Computed values

With HSE06 + SOC, we obtain for conduction-band electrons in tetragonal Mg2AuAlSe4 (I-42m) a maximum S²σ/τ at room temperature of 1.7 ×10¹⁰ W/(m K² s), a maximum S²σ/τ at 600 K of 4.7 ×10¹⁰ W/(m K² s) and a maximum S²σ/τ at 900 K of 8.3 ×10¹⁰ W/(m K² s).

With HSE06 + SOC, we obtain for conduction-band electrons in monoclinic Ba6Te2Se3S (C2/m) a maximum S²σ/τ at 600 K of 28 ×10¹⁰ W/(m K² s) and a maximum S²σ/τ at 900 K of 48 ×10¹⁰ W/(m K² s).

Calculations on electrons in CaGa2As2 (P63/mmc) with r2SCAN + SOC (remark: The undoped crystal's own electrons and holes change the coefficient by 10 μV/K or more up to 10¹⁹ per cm³ at 600 K and up to 10¹⁹ at 900 K, and the second set's often at heavier doping and lower temperature too. Those values hang on the gap, and on giving electrons and holes the same relaxation time. r2SCAN usually makes a gap too narrow. HSE06 gives these bands a gap of 0.47 eV) yield a max. power factor/τ (Seebeck magnitude ≥ 100 μV/K, T = 300 K) of 6.1 ×10¹⁰ W/(m K² s) and a max. power factor/τ (Seebeck magnitude ≥ 100 μV/K, T = 600 K) of 53 ×10¹⁰ W/(m K² s).

With HSE06 + SOC, we obtain for holes in triclinic N2O4 (P-1) a maximum S²σ/τ at room temperature of 24 ×10¹⁰ W/(m K² s), a maximum S²σ/τ at 600 K of 47 ×10¹⁰ W/(m K² s) and a maximum S²σ/τ at 900 K of 63 ×10¹⁰ W/(m K² s).

With HSE06 + SOC, we obtain for holes in monoclinic AgMoO3F (P21/m) a maximum S²σ/τ at room temperature of 35 ×10¹⁰ W/(m K² s), a maximum S²σ/τ at 600 K of 53 ×10¹⁰ W/(m K² s) and a maximum S²σ/τ at 900 K of 53 ×10¹⁰ W/(m K² s).

Calculations on conduction-band electrons in monoclinic ordered CaSe0.2S0.8 (C2/m) with HSE06 + SOC yield a maximum S²σ/τ at room temperature of 10 ×10¹⁰ W/(m K² s), a maximum S²σ/τ at 600 K of 30 ×10¹⁰ W/(m K² s) and a maximum S²σ/τ at 900 K of 54 ×10¹⁰ W/(m K² s).

Calculations on holes in hexagonal NdCdGa (P-62m) with HSE06 yield a maximum S²σ/τ at room temperature of 2.3 ×10¹⁰ W/(m K² s), a maximum S²σ/τ at 600 K of 5.1 ×10¹⁰ W/(m K² s) and a maximum S²σ/τ at 900 K of 5.5 ×10¹⁰ W/(m K² s).

Calculations on holes in triclinic C6H16N2O10Te2V2 (P-1) with HSE06 + SOC yield a maximum S²σ/τ at room temperature of 7.0 ×10¹⁰ W/(m K² s), a maximum S²σ/τ at 600 K of 11 ×10¹⁰ W/(m K² s) and a maximum S²σ/τ at 900 K of 13 ×10¹⁰ W/(m K² s).

With r2SCAN + SOC, we obtain for holes in orthorhombic SrZnO2 (Pna21) (remark: The holes are so heavy that they may hop rather than move in bands, which the calculation assumes) a maximum S²σ/τ at room temperature of 12 ×10¹⁰ W/(m K² s), a maximum S²σ/τ at 600 K of 17 ×10¹⁰ W/(m K² s) and a maximum S²σ/τ at 900 K of 17 ×10¹⁰ W/(m K² s).

Calculations on electrons in PbSnTe2 (R-3m) with r2SCAN + SOC (remark: The undoped crystal's own electrons and holes change the coefficient by 10 μV/K or more up to 10¹⁸ per cm³ at 300 K, up to 10¹⁹ at 600 K and up to 10²⁰ at 900 K, and the second set's often at heavier doping and lower temperature too. Those values, of which some even have their sign reversed, hang on the gap, and on giving electrons and holes the same relaxation time. r2SCAN usually makes a gap too narrow. HSE06 gives these bands a gap of 0.06 eV) yield a max. power factor/τ (Seebeck magnitude ≥ 100 μV/K, T = 300 K) of 4.2 ×10¹⁰ W/(m K² s) and a max. power factor/τ (Seebeck magnitude ≥ 100 μV/K, T = 600 K) of 46 ×10¹⁰ W/(m K² s).

Calculations on holes in cubic carnegieite NaAlSiO4 with r2SCAN + SOC (remark: The holes are so heavy that they may hop rather than move in bands, which the calculation assumes) yield a maximum S²σ/τ at room temperature of 11 ×10¹⁰ W/(m K² s), a maximum S²σ/τ at 600 K of 12 ×10¹⁰ W/(m K² s) and a maximum S²σ/τ at 900 K of 11 ×10¹⁰ W/(m K² s).

With HSE06 + SOC, we obtain for holes in tetragonal Sr3AlHO4 (I4/mcm) a maximum S²σ/τ at room temperature of 14 ×10¹⁰ W/(m K² s), a maximum S²σ/τ at 600 K of 30 ×10¹⁰ W/(m K² s) and a maximum S²σ/τ at 900 K of 39 ×10¹⁰ W/(m K² s).

Calculations on holes in tetragonal Hf2ZrPd4Sb4 (I-42m) with r2SCAN + SOC (remark: The undoped crystal's own electrons and holes change the coefficient by 10 μV/K or more up to 10¹⁹ per cm³ at 900 K, and the second set's often at heavier doping and lower temperature too. Those values hang on the gap, and on giving electrons and holes the same relaxation time. HSE06 gives these bands a gap of 0.93 eV) yield a maximum S²σ/τ at room temperature of 22 ×10¹⁰ W/(m K² s), a maximum S²σ/τ at 600 K of 51 ×10¹⁰ W/(m K² s) and a maximum S²σ/τ at 900 K of 71 ×10¹⁰ W/(m K² s).

Calculations on conduction-band electrons in monoclinic Zn2VO3(PO4) (Cm) with r2SCAN + SOC (remark: The electrons are so heavy that they may hop rather than move in bands, which the calculation assumes) yield a maximum S²σ/τ at room temperature of 9.1 ×10¹⁰ W/(m K² s), a maximum S²σ/τ at 600 K of 14 ×10¹⁰ W/(m K² s) and a maximum S²σ/τ at 900 K of 15 ×10¹⁰ W/(m K² s).

Calculations on holes in triclinic WSb2O6 (P-1) with r2SCAN + SOC yield a maximum S²σ/τ at room temperature of 12 ×10¹⁰ W/(m K² s), a maximum S²σ/τ at 600 K of 23 ×10¹⁰ W/(m K² s) and a maximum S²σ/τ at 900 K of 25 ×10¹⁰ W/(m K² s).

Calculations on conduction-band electrons in rhombohedral Sb2Se2S (R3m) with HSE06 + SOC yield a maximum S²σ/τ at room temperature of 4.4 ×10¹⁰ W/(m K² s), a maximum S²σ/τ at 600 K of 22 ×10¹⁰ W/(m K² s) and a maximum S²σ/τ at 900 K of 49 ×10¹⁰ W/(m K² s).